First-principles data

1. monoclinic Ag2CuRhO4 (P2/m, No. 10): r²SCAN K0 155 GPa